First-principles data

r²SCAN+rVV10 run on amorphous Nb58Ti27Ga15 oxide (remark: a learned potential made the glass) finished: Cahill-Pohl minimum thermal conductivity at 300 K = 0.91 W/(m K), Cahill-Pohl minimum thermal conductivity at high temperature = 1.0 W/(m K), longitudinal speed of sound = 4.88 km/s, transverse speed of sound = 2.68 km/s
r²SCAN+rVV10 run on In9Ge10As29Se52 glass (at.%) (remark: a learned potential made the glass; its conductivities tend to be high) finished: Cahill-Pohl minimum thermal conductivity at 300 K = 0.30 W/(m K), Cahill-Pohl minimum thermal conductivity at high temperature = 0.31 W/(m K), longitudinal speed of sound = 2.48 km/s, transverse speed of sound = 1.34 km/s
r²SCAN+rVV10 run on Ge31Sb16Se53 glass (at.%) (remark: a learned potential made the glass; its conductivities tend to be high) finished: Cahill-Pohl minimum thermal conductivity at 300 K = 0.31 W/(m K), Cahill-Pohl minimum thermal conductivity at high temperature = 0.32 W/(m K), longitudinal speed of sound = 2.54 km/s, transverse speed of sound = 1.36 km/s
r²SCAN+rVV10 run on (HfO2)0.851(Lu2O3)0.064(TiO2)0.085 glass (remark: a learned potential made the glass) finished: Cahill-Pohl minimum thermal conductivity at 300 K = 0.94 W/(m K), Cahill-Pohl minimum thermal conductivity at high temperature = 1.0 W/(m K), longitudinal speed of sound = 4.81 km/s, transverse speed of sound = 2.53 km/s
r²SCAN+rVV10 run on (In2O3)0.493(MgO)0.433(GeO2)0.075 glass (remark: a learned potential made the glass) finished: Cahill-Pohl minimum thermal conductivity at 300 K = 0.94 W/(m K), Cahill-Pohl minimum thermal conductivity at high temperature = 1.1 W/(m K), longitudinal speed of sound = 5.19 km/s, transverse speed of sound = 2.63 km/s
r²SCAN+rVV10 run on (TiO2)0.556(HfO2)0.333(La2O3)0.111 glass (remark: a learned potential made the glass) finished: Cahill-Pohl minimum thermal conductivity at 300 K = 0.97 W/(m K), Cahill-Pohl minimum thermal conductivity at high temperature = 1.1 W/(m K), longitudinal speed of sound = 5.29 km/s, transverse speed of sound = 2.72 km/s
r²SCAN+rVV10 run on Hf0.74Al0.26O1.055N0.543 glass (remark: a learned potential made the glass) finished: Cahill-Pohl minimum thermal conductivity at 300 K = 0.98 W/(m K), Cahill-Pohl minimum thermal conductivity at high temperature = 1.1 W/(m K), longitudinal speed of sound = 5.06 km/s, transverse speed of sound = 2.70 km/s
r²SCAN+rVV10 run on (Al2O3)0.752(La2O3)0.152(TiO2)0.095 glass (remark: a learned potential made the glass) finished: Cahill-Pohl minimum thermal conductivity at 300 K = 1.2 W/(m K), Cahill-Pohl minimum thermal conductivity at high temperature = 1.5 W/(m K), longitudinal speed of sound = 6.65 km/s, transverse speed of sound = 3.55 km/s
r²SCAN+rVV10 run on amorphous Sb35Ge26Se39 (remark: a learned potential made the glass; its conductivities tend to be high) finished: Cahill-Pohl minimum thermal conductivity at 300 K = 0.32 W/(m K), Cahill-Pohl minimum thermal conductivity at high temperature = 0.32 W/(m K), longitudinal speed of sound = 2.63 km/s, transverse speed of sound = 1.44 km/s